First-principles data

Compound, Functional, Remark, Result
film of PbTi3O7(001) (P21/m) on HfS2(0001) (P-3m1), r2SCAN+rVV10, -, work of separation 0.37 J/m²; shortest interatomic distance across the interface 3.00 Å; interfacial dipole 0.72 eV
fluorite-type CdF2(111)/Cd(0001) interface, r2SCAN+rVV10, this method failed a lab check: a work of adhesion's change between two substrates, work of separation 0.56 J/m²; work of adhesion (lesser of the work of separation and twice the metal surface energy) 0.56 J/m²; contact angle 77 deg
δ-MoN-type MoN(10−11)/Li(110) interface, r2SCAN+rVV10, this method failed its lab check, work of separation 2.50 J/m²; work of adhesion (lesser of the work of separation and twice the metal surface energy) 1.10 J/m²; contact angle 0 deg
TiAl(101) on ScPO4(100) (zircon structure), r2SCAN+rVV10, this method failed its lab check, work of separation 0.83 J/m²; work of adhesion (lesser of the work of separation and twice the metal surface energy) 0.83 J/m²; contact angle 127 deg
"film of Ge(100) (Fd-3m) on SrNb2O6(011) (P21/c), fit 2", r2SCAN+rVV10, -, work of separation 1.01 J/m²; shortest interatomic distance across the interface 1.82 Å; interfacial dipole 1.60 eV
film of Y2Ti2O7(110) (Fd-3m) on BaSnO3(110) (Pm-3m), r2SCAN+rVV10, -, work of separation 1.45 J/m²; shortest interatomic distance across the interface 1.80 Å; interfacial dipole -0.498 eV
film of InGaN2(110) (Pmc21) [wurtzite (10-10)] on YCuO2(10-10) (P63/mmc), r2SCAN+rVV10, -, work of separation 1.17 J/m²; shortest interatomic distance across the interface 2.32 Å; interfacial dipole -0.0667 eV
film of GaN(110) (F-43m) on BaSrTi2O6(100) (I4mm) [perovskite (110)], r2SCAN+rVV10, -, work of separation 1.87 J/m²; shortest interatomic distance across the interface 1.88 Å; interfacial dipole 1.00 eV
film of Zr(0001) (P63/mmc) on BaO(100) (Fm-3m), r2SCAN+rVV10, this method failed a lab check: work of separation, work of separation 1.35 J/m²
film of ScAl3(111) (Pm-3m) on ZnO(11-20) (P63mc), r2SCAN+rVV10, this method failed a lab check: work of separation, work of separation 2.02 J/m²
film of PbTiO3(210) (P4mm) on CsF(100) (Fm-3m), r2SCAN+rVV10, -, work of separation 1.09 J/m²; shortest interatomic distance across the interface 1.92 Å; interfacial dipole 1.28 eV
film of PtSe2(0001) (P-3m1) on YZn(111) (Pm-3m), r2SCAN+rVV10, -, work of separation 3.83 J/m²; shortest interatomic distance across the interface 2.45 Å; work function difference (film minus the substrate) 2.41 eV
film of Ti3Ge(110) (I-4) on Pd2Si(11-21) (P-62m), r2SCAN+rVV10, -, work of separation 3.10 J/m²; shortest interatomic distance across the interface 2.51 Å; work function difference (film minus the substrate) -1.51 eV
film of SrS2(001) (I4/mcm) on GaN(100) (F-43m), r2SCAN+rVV10, -, work of separation 3.24 J/m²; shortest interatomic distance across the interface 1.76 Å; interfacial dipole -1.86 eV
"film of MoO3(100) (Pnma) on HfO2(101) (P42/nmc), fit 2", r2SCAN+rVV10, -, work of separation 0.269 J/m²; shortest interatomic distance across the interface 2.45 Å; interfacial dipole -0.330 eV
film of MoO2(101) (P42/mnm) on SnO2(101) (P42/mnm), r2SCAN+rVV10, this method failed a lab check: work of separation, work of separation 3.41 J/m²